Simulation summary

InSe/ZrNI vdW heterojunction
functional: r²SCAN+rVV10 with HSE06 band edges
conduction band step from ZrNI to InSe: 0.172 eV

ZrSSe/WSTe vdW heterojunction
functional: r²SCAN+rVV10 with HSE06 band edges
remark: unreliable, as it has next to no gap
conduction band step from WSTe to ZrSSe: -1.38 eV